Computed values

Within r²SCAN, a neutral vacancy on the Ca sublattice (VCa) in mayenite electride (Ca$_6$Al$_7$O$_{16}$) (Ca-rich) is found to have a defect formation energy of 1.71 eV.